Within PBEsol, IrRuGe [P63/mmc] is found to have a cell volume of 83.44 Å³ and a number of atoms in the cell of 6.
Within PBEsol, Bi3AgO6 [P2/m] is found to have a unit-cell volume of 150.5 Å³ and a number of formula units Z of 1.
Within PBEsol, Pd5Co [Amm2] is found to have a unit-cell volume of 168.9 Å³ and a number of formula units Z of 2.
Nb5Ta2 [R-3m] was studied in PBEsol, where its unit-cell volume (hexagonal axes, 21 atoms) equals 369.1 Å³ and its volume per atom equals 17.58 Å³.
Within BEEF-vdW, RhNiCu3Al5 [P4mm] is found to have a conventional cell volume (Z = 1) of 132.6 Å³.
Within r2SCAN, MgV3Ru4 [Im-3m] is found to have a volume of the conventional unit cell (16 atoms) of 216.3 Å³.
WZrGe2Si2 [C2] was studied in r2SCAN, where its cell volume V (12 atoms) equals 190.8 Å³.
gold monoselenide [I4/m] was studied in r2SCAN, where its unit cell volume (Z = 8) equals 393.2 Å³.
Within r2SCAN, LaTi4Sb12 [Im-3] is found to have a volume of the unit cell (Z = 2) of 936.7 Å³.
OsCu2Zn3 [Cmmm] was studied in r2SCAN, where its unit cell volume equals 154.1 Å³, its number of formula units Z equals 2 and its volume per atom equals 12.84 Å³.
PdPtCo2 [P4/mmm] was studied in r2SCAN, where its cell volume V (8 atoms) equals 106.0 Å³.
Bi2AgLiO6 [R3] was studied in r2SCAN, where its volume of the unit cell (hexagonal axes, 30 atoms) equals 410.6 Å³.
Ca3Pd6Sb5 [Pmmn] was studied in r2SCAN, where its volume of the conventional unit cell (Z = 2) equals 600.3 Å³.
In2Co [Fm-3m] was studied in r2SCAN, where its unit-cell volume equals 240.8 Å³ and its number of formula units Z equals 4.
NbS2 [P-6m2] was studied in LDA, where its unit-cell volume equals 212.2 Å³, its number of formula units Z equals 4 and its volume per atom equals 17.68 Å³.
HgNbTiB3 [P-3m1] was studied in r2SCAN, where its volume of the unit cell equals 139.2 Å³ and its number of formula units Z equals 2.
CoPd12B6 [R-3] was studied in r2SCAN, where its cell volume V (hexagonal axes) equals 731.3 Å³ and its number of atoms in the cell equals 57.
Within optB88-vdW, AgNCO [R3m] is found to have a volume of the unit cell (hexagonal axes, 12 atoms) of 182.8 Å³.
LaBr3 [Cmcm] was studied in rev-vdW-DF2, where its volume of the unit cell equals 495.0 Å³ and its number of formula units Z equals 4.
Tl6TeO12 [R-3] was studied in r2SCAN, where its unit cell volume (hexagonal axes, Z = 3) equals 777.5 Å³.
Within HSE06, Zr6CN3 [C2] is found to have a volume of the conventional unit cell of 294.9 Å³ and a number of atoms in the cell of 20.
Within PBE, L12 Ni3Mn is found to have a volume of the unit cell (4 atoms) of 45.40 Å³.
Within PBEsol, ZnTe [P6422] is found to have a unit cell volume (Z = 3) of 150.9 Å³.
Within r2SCAN+rVV10, FeNiP2S6 [C2] is found to have a unit-cell volume (20 atoms) of 379.0 Å³ and a volume per atom of 18.95 Å³.
Within PBE, TiZr2HfO8 [P-42m] is found to have a volume of the unit cell of 131.7 Å³, a number of formula units Z of 1 and a volume per atom of 10.98 Å³.
Within r2SCAN, potassium metavanadate [Pbcm] is found to have a volume of the unit cell (20 atoms) of 313.2 Å³.
Within rMS-RPBEl, ZrTaP [P-62m] is found to have a unit cell volume (Z = 3) of 151.5 Å³ and a volume per atom of 16.83 Å³.
Within r2SCAN+D3(BJ), anorpiment (arsenic trisulfide) is found to have a unit cell volume (Z = 4) of 494.6 Å³ and a volume per atom of 24.73 Å³.
Lu2Ca3Ge3O12 garnet was studied in r2SCAN, where its volume of the unit cell (Z = 8) equals 2058 Å³.
Nb4CoSe8 [P63/mmc] was studied in r2SCAN, where its unit cell volume equals 531.7 Å³ and its number of atoms in the cell equals 26.
Within rev-vdW-DF2, ZrSnB2O6 [R-3] is found to have a unit cell volume (hexagonal axes) of 366.3 Å³ and a number of formula units Z of 3.
Cu2KH3P2O8F2 [C2/m] was studied in r2SCAN+U, where its unit-cell volume (36 atoms) equals 396.7 Å³ and its volume per atom equals 11.02 Å³.